Calculated properties

r²SCAN gives tetragonal CuSn2Zr [P4/nmm] an energy above hull of 0.0 meV/atom, a cohesive energy of 4.36 eV/atom, a states at Fermi level of 0.49 per eV per atom, an unenhanced Sommerfeld coefficient of 4.60 mJ/(mol K²), a density of 8.11 g/cm³ and a formation energy with spin-orbit coupling of -0.332 eV/atom.
r²SCAN predicts that monoclinic Pd4Pt3Zr2 [C2/m] has an energy above hull of 86 meV/atom, a cohesive energy of 5.79 eV/atom, a states at Fermi level of 0.51 per eV per atom, an unenhanced Sommerfeld coefficient of 10.89 mJ/(mol K²), a density of 13.63 g/cm³ and a formation energy with spin-orbit coupling of -0.792 eV/atom.
r²SCAN gives SrZnIn4 [Cmcm] an energy above hull of 43 meV/atom, a cohesive energy of 2.45 eV/atom, a states at Fermi level of 0.33 per eV per atom, an unenhanced Sommerfeld coefficient of 4.62 mJ/(mol K²) and a density of 6.59 g/cm³.
r²SCAN predicts that tetragonal Ga3MgSr [I-4m2] has an energy above hull of 0.0 meV/atom, a cohesive energy of 2.87 eV/atom, a states at Fermi level of 0.25 per eV per atom, an unenhanced Sommerfeld coefficient of 2.95 mJ/(mol K²) and a density of 4.85 g/cm³.
r²SCAN predicts that orthorhombic PdSr [Cmcm] has an energy above hull of 0.0 meV/atom, a cohesive energy of 3.55 eV/atom, a states at Fermi level of 0.24 per eV per atom, an unenhanced Sommerfeld coefficient of 1.14 mJ/(mol K²) and a density of 5.94 g/cm³.
r²SCAN gives hexagonal CGeTiV [P63mc] an energy above hull of 11 meV/atom, a cohesive energy of 5.92 eV/atom, a states at Fermi level of 0.43 per eV per atom, an unenhanced Sommerfeld coefficient of 4.04 mJ/(mol K²) and a density of 6.10 g/cm³.
r²SCAN gives Mn5Ru [Cmmm] an energy above hull of 9 meV/atom, a cohesive energy of 3.83 eV/atom, a states at Fermi level of 0.54 per eV per atom, an unenhanced Sommerfeld coefficient of 7.68 mJ/(mol K²) and a density of 7.34 g/cm³.
r²SCAN gives tetragonal Ga3Rh4Sr2Zn [P-4m2] an energy above hull of 20 meV/atom, a cohesive energy of 4.20 eV/atom, a states at Fermi level of 0.37 per eV per atom, an unenhanced Sommerfeld coefficient of 8.7 mJ/(mol K²) and a density of 7.57 g/cm³.
r²SCAN gives monoclinic Ag3F2O2 [C2/m] an energy above hull of 104 meV/atom, a cohesive energy of 2.90 eV/atom, a states at Fermi level of 0.19 per eV per atom, an unenhanced Sommerfeld coefficient of 3.08 mJ/(mol K²) and a density of 6.89 g/cm³.
r²SCAN predicts that monoclinic CoGe4Mn4Ni3 [Pm] has an energy above hull of 25 meV/atom, a cohesive energy of 4.21 eV/atom, a states at Fermi level of 0.39 per eV per atom, an unenhanced Sommerfeld coefficient of 10.9 mJ/(mol K²) and a density of 7.76 g/cm³.
r²SCAN gives tetragonal N3Sn4Sr12 [P4/mmm] an energy above hull of 38 meV/atom, a cohesive energy of 3.33 eV/atom, a states at Fermi level of 0.56 per eV per atom, an unenhanced Sommerfeld coefficient of 24.9 mJ/(mol K²), a density of 4.47 g/cm³ and a formation energy with spin-orbit coupling of -0.754 eV/atom.
r²SCAN gives Y6Ga2Al [Immm] an energy above hull of 0.0 meV/atom, a cohesive energy of 4.26 eV/atom, a states at Fermi level of 0.43 per eV per atom, an unenhanced Sommerfeld coefficient of 9.18 mJ/(mol K²) and a density of 4.74 g/cm³.
r2SCAN+rVV10 predicts that trigonal ordered Cs1.5Li0.5CuBr4 [P-3m1] has an energy above hull of 60 meV/atom, a cohesive energy of 3.00 eV/atom, a states at Fermi level of 0.46 per eV per atom, an unenhanced Sommerfeld coefficient of 7.56 mJ/(mol K²) and a density of 4.23 g/cm³.
r²SCAN gives orthorhombic CuMnP [Pnma] an energy above hull of 7 meV/atom, a cohesive energy of 3.88 eV/atom, a states at Fermi level of 0.018 per eV per atom, an unenhanced Sommerfeld coefficient of 0.12 mJ/(mol K²) and a density of 6.15 g/cm³.
r²SCAN predicts that hexagonal AgS [P63/mmc] has an energy above hull of 40 meV/atom, a cohesive energy of 2.97 eV/atom, a states at Fermi level of 0.31 per eV per atom, an unenhanced Sommerfeld coefficient of 1.44 mJ/(mol K²) and a density of 5.25 g/cm³.
r²SCAN gives hexagonal SeZr2 [P63/mmc] an energy above hull of 41 meV/atom, a cohesive energy of 5.65 eV/atom, a states at Fermi level of 0.47 per eV per atom, an unenhanced Sommerfeld coefficient of 3.30 mJ/(mol K²) and a density of 6.60 g/cm³.